DFT results

We ran r2SCAN on MgP4 in P21/c and found that its mean mass of the heavier carrier is 0.50 mₑ. When ZnGa2Se4 in Pmm2 is calculated with r2SCAN, the mean mass of the heavier carrier is 0.77 mₑ.